{"formula": "V6Mo5Pd", "sg": "Immm, #71", "xc": "r²SCAN", "absorption cross section per unit volume of a small sphere in water from 400 to 700 nm [μm²/μm³]": 9.9, "absorption cross section per unit volume of a small sphere in water from 700 to 1350 nm [μm²/μm³]": 2.9}
{"formula": "GaC4N2H4Cl3", "sg": "C2/c, #15", "xc": "r²SCAN+rVV10", "∂Eg/∂p [meV/GPa]": -90.8, "theoretical volumetric deformation potential of the energy gap [eV]": 1.30, "theoretical volume deformation potential of the minimum direct band gap [eV]": 1.20, "K [GPa]": 14.3}
{"formula": "CrVO4", "sg": "Imma, #74", "xc": "r²SCAN+U shifted to the HSE06 gap", "theoretical blueshift of the absorption onset from the bandgap [eV]": 0.47, "direct optical absorption onset E_onset at 10 μm⁻¹ [eV]": 2.93, "absorption coefficient at 589 nm from direct transitions [per μm]": 0.00, "η_max of an ideal 0.5 μm thick solar cell (direct transitions only) [%]": 8.6}
{"formula": "FeCo3", "sg": "P6_3/mmc, #194", "xc": "HSE06", "magnetic moment per atom [μB/atom]": 2.3}
{"formula": "Sr2LaCu", "sg": "P4mm, #99", "xc": "r²SCAN+SOC", "theoretical VBM–CBM gap [eV]": 0.0}
{"formula": "YVO4", "sg": "P4/nbm, #125", "xc": "HSE06", "theoretical VBM–CBM gap [eV]": 3.8, "expt.": "YVO4 (I41/amd): band gap 3.5 eV (host of activated phosphor)"}
{"formula": "cubic In2O3", "case": "nitrogen substitutional on oxygen", "xc": "r²SCAN with HSE06 band edges", "ε(2+/3+) − Ev [eV]": 1.10, "Ec − ε(2+/3+) [eV]": 1.49, "ε(-/0) − Ev [eV]": 2.01, "Ec − ε(-/0) [eV]": 0.59}
{"formula": "TiZr2N", "sg": "Immm, #71", "xc": "r²SCAN", "near-Fermi-level density of states (DOS, window half-width ≈ 0.4 eV) [states/eV per atom]": 0.678, "largest normal-mode wavenumber at the simulation cell's Brillouin-zone center [cm^-1]": 620.8}